Simulation summary

Crystal & Symmetry & Functional & Remark & Result \\
\hline
Ti-Ta-Mn compound TiTa$_{2}$Mn$_{3}$ & P4/mmm, tetragonal & r²SCAN & - & magnetic transition temperature from mean-field theory (MFT) 173 K; Θ$_{CW}$ 173 K; spin-wave bandwidth 243 meV \\
Mo$_{2}$CrGe (molybdenum chromium germanide) & P4$_{2}$/mmc, tetragonal & r²SCAN & - & magnetic transition temperature from mean-field theory (MFT) 1890 K; Θ$_{CW}$ -1630 K; spin-wave bandwidth 519 meV; maximum magnon velocity 190 km s⁻¹ \\
YMnInTe$_{3}$ (yttrium manganese indium telluride) & Cmcm, orthorhombic & r²SCAN & - & magnetic transition temperature from mean-field theory (MFT) 215 K; Θ$_{CW}$ -287 K; spin-wave bandwidth 27 meV; maximum magnon velocity 18 km s⁻¹ \\
CsZnCrSe3 & P21/m & r2SCAN+rVV10 & - & magnetic transition temperature from mean-field theory (MFT) 299 K; Θ$_{CW}$ 299 K; spin-wave bandwidth 79 meV; D$_{sw}$ 18 meV Å²; magnetic exchange stiffness (A$_{ex}$) 0.14 pJ/m \\
Fe$_{2}$LiI$_{2}$Br$_{6}$ & P$\bar{1}$, triclinic & r2SCAN+U+rVV10 & - & magnetic transition temperature from mean-field theory (MFT) 311 K; Θ$_{CW}$ 276 K; spin-wave bandwidth 72 meV; maximum magnon velocity 1.8 km s⁻¹ \\
Ti2NbIn2 & C2/m & r²SCAN & The state that began with all its spins parallel has lost its moments, and lies 6.4 meV per spin above this order in r2SCAN, which is far less than parallel spins do in the model. So its spins don't follow the model, and none of these values can be relied on & magnetic transition temperature from mean-field theory (MFT) 177 K; Θ$_{CW}$ -74 K; spin-wave bandwidth 233 meV; slowest spin-wave velocity v$_{sw}$ 28 km s⁻¹ \\